Computed values

HSE06 hybrid DFT gives Zn2GaO2N [Cmc21] (remark: or more) a least vertical distance from the electrons' band to the next, near its edge, in HSE06 of 3 eV.

rSCAN gives Ni<sub>3</sub>InSn<sub>2</sub> [P6/mmm, hexagonal] (remark: doubtful) a density of states within about 0.2 eV of the Fermi level of 0.347 states/eV per atom.

r2SCAN meta-GGA predicts that Nb<sub>4</sub>V<sub>2</sub>Zn<sub>3</sub>C<sub>3</sub> [C2/c, monoclinic] has a mean Bader basin volume (Nb) of 14.0 Å³, a mean Bader basin volume (V) of 9.9 Å³, a mean Bader basin volume (Zn) of 17.9 Å³ and a mean Bader basin volume (C) of 11.0 Å³.

r2SCAN meta-GGA predicts that Bi<sub>2</sub>O<sub>2</sub>S(103) surface [I4/mmm, tetragonal] (terminated by O over Bi, from the bulk band edges) has a surface electron affinity of 4.09 eV.

r2SCAN meta-GGA gives Co<sub>2</sub>NiAl<sub>4</sub> [P4/mmm, tetragonal] a largest atomic moment of 0.82 μB, a magnetisation of 0.00 T, a size of the spin polarisation at Fermi level of 0.00 % and a lead of parallel spins over the best other order of -11 meV per magnetic atom.

r2SCAN meta-GGA gives Ti<sub>4</sub>Fe<sub>3</sub>Cu [P4/mmm, tetragonal] a Curie temperature of 649 K, a mean field temperature of 821 K and a Curie Weiss temperature of 820 K.

r2SCAN meta-GGA predicts that Sc<sub>4</sub>Zr<sub>3</sub>TaN<sub>8</sub> [R-3m, rhombohedral] has a states at the Fermi level per eV per atom of its element (Sc 3d) of 0.27, a states at the Fermi level per eV per atom of its element (Zr 4d) of 0.46, a states at the Fermi level per eV per atom of its element (Ta 5d) of 0.82 and a states at the Fermi level per eV per atom of its element (N 2p) of 0.098.

r2SCAN+U predicts that Mg<sub>2</sub>MnO<sub>3</sub> [Immm, orthorhombic] has an energy above hull of 22 meV/atom and a density of 4.24 g/cm³.